Calculated properties

According to DFT-r2SCAN, AgPt4Ca5 [No. 123] has an average volume per atom of 21.6 Å3/atom.